{"compound": "WVCe2N6", "space_group": "P2_1/c, #14", "method": "r2SCAN", "shortest V–N bond length [angstrom]": 1.96, "shortest W–N bond length [angstrom]": 2.00, "shortest Ce–N bond length [angstrom]": 2.36}
{"compound": "LiVCl4", "space_group": "P-1", "system": "at 300 K", "method": "r2SCAN+U+rVV10", "median heat-carrier speed in the least thermally conductive direction [km s⁻¹]": 1.5, "median τ_ph (heat carriers, lowest-κ direction) [ps]": 12}